{"compound": "Pb₂Ga(SeO₃)₂BrF₂", "space_group": "P2₁, monoclinic", "method": "DFT (r2SCAN)", "number of 4p electrons per gallium atom in filled states": 0.7, "Ga 4p-band center vs. VBM (occupied states) [eV]": -5.14, "number of 4p electrons per selenium atom in filled states": 2.1, "Se 4p-band center vs. VBM (occupied states) [eV]": -5.03, "number of 4p electrons per bromine atom in filled states": 5.4, "Br 4p-band center vs. VBM (occupied states) [eV]": -1.30}
{"compound": "Zr₂RhGa₈", "space_group": "P4/mmm, tetragonal", "method": "DFT (r2SCAN)", "number of 4d electrons per zirconium atom in filled states": 3.3, "normalized first moment of the occupied Zr 4d projected density of states about EF [eV]": -2.89, "number of 4d electrons per rhodium atom in filled states": 8.4, "normalized first moment of the occupied Rh 4d projected density of states about EF [eV]": -3.50, "number of 4s electrons per gallium atom in filled states": 1.0, "normalized first moment of the occupied Ga 4s projected density of states about EF [eV]": -6.97}
{"compound": "Sr₂PtZn₄Ge₃", "space_group": "P-4m2, tetragonal", "method": "DFT (r2SCAN)", "number of 4p electrons per germanium atom in filled states": 4.0, "normalized first moment of the occupied Ge 4p projected density of states about EF [eV]": -2.80}
{"compound": "Ag2WS4", "space_group": "I-42m", "method": "r2SCAN+rVV10", "number of 4d electrons per silver atom in filled states": 9.7, "Ag 4d-band center vs. VBM (occupied states) [eV]": -3.91, "number of 5d electrons per tungsten atom in filled states": 4.7, "number of 3p electrons per sulfur atom in filled states": 4.5, "S 3p-band center vs. VBM (occupied states) [eV]": -3.10}